With r2SCAN, we obtain for H2RhSr in P4/mmm, #123 a calculated density of 6.12 g/cm^3, an energy relative to the most stable decomposition products of 28 meV/atom, a cohesive energy (E_coh) of 3.53 eV atom⁻¹ and an electronic density of states at the Fermi level N(EF) of 0.21 per eV per atom.
With r2SCAN, we obtain for K3OCl in R-3 a calculated density of 1.91 g/cm^3, an energy relative to the most stable decomposition products of 24 meV/atom and a cohesive energy (E_coh) of 2.91 eV atom⁻¹.